Q: What does r2SCAN+rVV10 give for Mg(0001) (P6_3/mmc) on top of BaTiO3(11-20) (R3m) (remark: this method failed a lab check: work of separation)?
A: The separation work is 1.21 J/m^2.

Q: What does r2SCAN+rVV10 give for CuAlSe2(110) (I-42d) on top of ZnS(110) (F-43m)?
A: The separation work is 1.25 J/m^2, the smallest atom-to-atom distance between the two slabs is 2.23 Å and the interface dipole is 0.21 eV.

Q: What does r2SCAN+rVV10 give for RuO2(100) (P4_2/mnm) on top of HfC(100) (Fm-3m)?
A: The separation work is 1.86 J/m^2, the shortest nearest-neighbour distance across the interface is 1.46 Å and the Φ(RuO2) − Φ(HfC) is 1.53 eV.

Task: estimate the r2SCAN+rVV10 result for GaP(110) (F-43m) on top of MgGeN2(010) (Pna2_1).
Answer: separation work 1.54 J/m^2, shortest nearest-neighbour distance across the interface 1.73 Å and interface dipole 0.81 eV

Q: What does r2SCAN+rVV10 give for Sn(110) (I4_1/amd) on top of Ni2Si(100) (Pnma), coincidence cell 4?
A: The separation work is 2.70 J/m^2, the shortest nearest-neighbour distance across the interface is 2.50 Å and the Φ(Sn) − Φ(Ni2Si) is -0.0168 eV.

Q: What does r2SCAN+rVV10 give for PbTe(100) (Fm-3m) on top of Ge(100) (Fd-3m)?
A: The separation work is 0.859 J/m^2 and the shortest nearest-neighbour distance across the interface is 2.67 Å.

Task: estimate the r2SCAN+rVV10 result for La2O3(110) (Ia-3) on top of BP(110) (F-43m).
Answer: separation work 0.880 J/m^2, shortest nearest-neighbour distance across the interface 1.39 Å and interface dipole -2.04 eV

Q: What does r2SCAN+rVV10 give for Rb2S3(010) (Cmc2_1) on top of Ca3Ti2O7(100) (Cmc2_1)?
A: The separation work is 0.49 J/m^2, the shortest nearest-neighbour distance across the interface is 2.70 Å and the interface dipole is -0.69 eV.

Q: What does r2SCAN+rVV10 give for the WSi2(110)/Ag(001) interface?
A: The ideal work of separation (W_sep) is 2.09 J/m^2, the adhesion energy W_ad (capped at twice the metal's surface energy) is 2.09 J/m^2, the Young's contact angle is 52 degrees and the film–substrate separation is 2.31 Å.

Task: estimate the r2SCAN+rVV10 result for ZnCl2(100) (Pna2_1) on top of MgCl2(0001) (P-3m1).
Answer: separation work 0.204 J/m^2, shortest nearest-neighbour distance across the interface 2.93 Å and interface dipole 0.806 eV

Q: What does r2SCAN+rVV10 give for Fm-3m LiCl(100) on F-43m BeTe(100)?
A: The separation work is 0.401 J/m^2, the shortest nearest-neighbour distance across the interface is 2.01 Å and the interface dipole is -2.37 eV.

Task: estimate the r2SCAN+rVV10 result for P21 HfZrO4(001) [ferroelectric hafnia (100)] on I41/a CaWO4(001).
Answer: separation work 2.27 J/m^2, shortest nearest-neighbour distance across the interface 2.21 Å and interface dipole 0.388 eV

Q: What does r2SCAN+rVV10 give for MoS2(0001) (P6_3/mmc) on top of YCuO2(11-20) (P6_3/mmc)?
A: The separation work is 0.497 J/m^2, the shortest nearest-neighbour distance across the interface is 2.93 Å and the interface dipole is 0.559 eV.

Task: estimate the r2SCAN+rVV10 result for SrS(100) (Fm-3m) on top of Ba2SnO4(001) (I4/mmm).
Answer: separation work 1.11 J/m^2, shortest nearest-neighbour distance across the interface 2.65 Å and interface dipole 1.68 eV

Q: What does r2SCAN+rVV10 give for Ta(110) (Im-3m) on top of W2C(010) (Pbcn)?
A: The separation work is 5.43 J/m^2, the shortest nearest-neighbour distance across the interface is 2.14 Å and the Φ(Ta) − Φ(W2C) is 0.28 eV.

Q: What does r2SCAN+rVV10 give for the NiGe(111)/NiAl(110) interface?
A: The ideal work of separation (W_sep) is 2.55 J/m^2, the adhesion energy W_ad (capped at twice the metal's surface energy) is 2.55 J/m^2, the Young's contact angle is 74 degrees and the film–substrate separation is 1.99 Å.

Q: What does r2SCAN+rVV10 give for Fm-3m VN(100) on P6/mmm AlB2(10-12)?
A: The separation work is 1.30 J/m^2, the shortest nearest-neighbour distance across the interface is 1.99 Å and the Φ(VN) − Φ(AlB2) is -0.10 eV.

Task: estimate the r2SCAN+rVV10 result for TaNi2(001) (I4/mmm) on top of GaN(10-10) (P6_3mc) (remark: this method failed a lab check: work of separation).
Answer: separation work 2.78 J/m^2

Task: estimate the r2SCAN+rVV10 result for Ca2ZnN2(001) (I4/mmm) on top of Sr2GeSe4(100) (Ama2).
Answer: separation work 0.59 J/m^2, shortest nearest-neighbour distance across the interface 2.39 Å and interface dipole -0.38 eV

Q: What does r2SCAN+rVV10 give for ZnTe(110) (F-43m) on top of CdZnTe2(100) (P-4m2) [zincblende (110)], coincidence cell 4?
A: The separation work is 0.20 J/m^2, the smallest atom-to-atom distance between the two slabs is 2.69 Å and the interface dipole is -0.22 eV.

Task: estimate the r2SCAN+rVV10 result for Cu2ZnSiS4(010) (Pmn2_1) on top of V2O5(001) (P2_1/m).
Answer: separation work 0.67 J/m^2, shortest nearest-neighbour distance across the interface 1.94 Å and interface dipole -2.12 eV

Q: What does r2SCAN+rVV10 give for SrBi2O4(100) (C2/m) on top of SrMg2Bi2(0001) (P-3m1)?
A: The separation work is 0.56 J/m^2, the shortest nearest-neighbour distance across the interface is 2.02 Å and the interface dipole is -1.18 eV.

Task: estimate the r2SCAN+rVV10 result for P63/mmc AgAlO2(10-10) on R-3m NaScO2(10-11).
Answer: separation work 0.54 J/m^2, shortest nearest-neighbour distance across the interface 2.19 Å and interface dipole 1.09 eV

Task: estimate the r2SCAN+rVV10 result for Na(110) (Im-3m) on top of TlBr(110) (Pm-3m) (remark: this method failed a lab check: work of separation).
Answer: separation work 0.584 J/m^2